Computed values

TiAl3-type Pd3In [I4/mmm]
functional: GGA-PBEsol
unit cell volume (8 atoms): 125.1 Å³

AuCu₂Fe [R3̄m, #166]
functional: PET-OMat-S (machine-learned potential)
unit cell volume (hexagonal axes): 165.3 Å³
number of atoms in the cell: 12